First-principles data

vdW-DF predicts that K$_{3}$H$_{2}$F (space group I4/mmm) has a conventional cell volume (12 atoms) of 266.4 Å³.
DFT-r2SCAN predicts that MgGeP$_{2}$ (space group Pna2$_{1}$) has a cell volume V of 354.2 Å³, a number of atoms in the cell of 16 and a volume per atom of 22.14 Å³.
DFT-PBEsol predicts that FeSi-type RuSi has a cell volume V (Z = 4) of 103.2 Å³.
MACE-MPA-0+D3(BJ) (machine-learned potential) gives Te$_{3}$Se$_{5}$O$_{18}$ (space group R3) a volume of the unit cell (hexagonal axes, 78 atoms) of 1067 Å³.
DFT (LDA) gives NbTa$_{3}$Si$_{4}$ (space group Pmm2) a volume of the unit cell of 123.3 Å³ and a number of atoms in the cell of 8.
DFT-HSE06 predicts that Ti$_{5}$Al (space group Cmmm) has a unit-cell volume of 201.6 Å³, a number of formula units Z of 2 and a volume per atom of 16.80 Å³.
r²SCAN+rVV10 gives Te$_{6}$ICl$_{2}$ (space group Cm) a unit-cell volume (36 atoms) of 1235 Å³ and a volume per atom of 34.30 Å³.
DFT-r2SCAN gives LiTaO2 (space group P63/mmc) a cell volume V (8 atoms) of 75.84 Å³ and a volume per atom of 9.480 Å³.
r²SCAN+rVV10 predicts that Na$_{4}$SnSb$_{3}$ (space group Fmm2) has a unit cell volume (32 atoms) of 834.2 Å³ and a volume per atom of 26.07 Å³.
DFT-HSE06 gives TlPS$_{3}$ (space group Immm) a cell volume V of 538.9 Å³, a number of formula units Z of 4 and a volume per atom of 26.94 Å³.
DFT-PBEsol predicts that Ge$_{2}$Sb$_{2}$Te$_{5}$ (space group P$\bar{1}$) has a unit cell volume of 268.9 Å³ and a number of atoms in the cell of 9.
DFT-r2SCAN predicts that Mg$_{3}$AlSi$_{8}$ (space group R$\bar{3}$m) has a unit cell volume (hexagonal axes, 36 atoms) of 674.6 Å³.